Simulation summary

According to SevenNet-0 (machine-learned potential), rhombohedral Al2GaInO6 (R3, rhombohedral) has a volume of the unit cell (hexagonal axes) of 303.2 Å³, a number of formula units Z of 3 and a volume per atom of 10.11 Å³.
At the DFT (PBEsol) level, monoclinic AuCu2GeMg4 (C2/m, monoclinic) shows a unit cell volume (Z = 2) of 262.6 Å³.
According to DFT (PBEsol), TiMoCo3Al3 (P-4m2) has a unit cell volume (8 atoms) of 101.8 Å³ and a volume per atom of 12.73 Å³.
At the DFT (PBEsol) level, tetragonal BaC2IrRh (I-4m2, tetragonal) shows a unit cell volume of 157.0 Å³ and a number of atoms in the cell of 10.
According to r2SCAN meta-GGA, rhombohedral FNTh (R-3m, rhombohedral) has a unit cell volume (hexagonal axes) of 282.7 Å³ and a number of atoms in the cell of 18.
According to DFT (PBEsol), orthorhombic CaMn2N3 (Cmcm, orthorhombic) has a unit-cell volume of 300.1 Å³ and a number of atoms in the cell of 24.
At the r2SCAN meta-GGA level, HfZr2Pt4Ge2Si2 (Immm) shows a unit cell volume of 365.1 Å³, a number of atoms in the cell of 22 and a volume per atom of 16.60 Å³.
According to PET-MAD-S 1.6 (machine-learned potential), tetragonal NaPoSe2 (I4_1/amd, tetragonal) has a volume of the conventional unit cell (16 atoms) of 432.7 Å³.
At the r2SCAN meta-GGA level, tetragonal CaIrSb2 (P4/nmm, tetragonal) shows a unit cell volume (8 atoms) of 189.4 Å³.
According to PET-OMat-S+D3(BJ) (machine-learned potential), orthorhombic H3Sb (Ama2, orthorhombic) has a volume of the conventional unit cell (Z = 4) of 260.4 Å³.
According to r2SCAN meta-GGA, rhombohedral As6Ni4Sn7 (R-3, rhombohedral) has a unit cell volume (hexagonal axes, Z = 3) of 1019 Å³ and a volume per atom of 19.98 Å³.
According to r²SCAN+SOC, orthorhombic Bi2GaSbSnZn (Imm2, orthorhombic) has a cell volume V (12 atoms) of 396.3 Å³.
At the HSE06 hybrid DFT level, monoclinic AlCaN3Si (P2_1, monoclinic) shows a unit cell volume (Z = 2) of 139.9 Å³.
At the optB88-vdW level, tetragonal MoNi4 (I4/m, tetragonal) shows a conventional cell volume of 116.4 Å³, a number of formula units Z of 2 and a volume per atom of 11.64 Å³.
According to HISS, orthorhombic In7Pb5 (Pmm2, orthorhombic) has a unit-cell volume (Z = 1) of 341.0 Å³.
At the PET-OMat-S (machine-learned potential) level, monoclinic BeHgS2 (Cm, monoclinic) shows a unit cell volume (16 atoms) of 315.4 Å³.
According to r2SCAN meta-GGA, trigonal Nb2Se6Sr (P-31m, trigonal) has a volume of the unit cell (Z = 1) of 256.6 Å³.
At the r²SCAN+U level, tetragonal GaO6Ti3 (I-42d, tetragonal) shows a unit cell volume (80 atoms) of 928.8 Å³ and a volume per atom of 11.61 Å³.
At the BEEF-vdW level, tetragonal Ge5Sr2Zn3 (P-4m2, tetragonal) shows a unit cell volume of 225.7 Å³ and a number of formula units Z of 1.
At the vdW-DF level, rock-salt MgSe (Fm-3m) shows a unit cell volume (Z = 4) of 176.7 Å³.
According to r2SCAN meta-GGA, ZrMoSb4 (Cm) has a cell volume V (12 atoms) of 280.8 Å³.
At the r2SCAN meta-GGA level, hexagonal Ga2Y (P6/mmm, hexagonal) shows a cell volume (3 atoms) of 62.48 Å³.
According to r2SCAN meta-GGA, La2Pd4GeAs3 (P-4m2) has a cell volume V (Z = 1) of 196.0 Å³.
According to revPBE, tetragonal AgZr2 (I4/mmm, tetragonal) has a unit cell volume (Z = 2) of 131.3 Å³.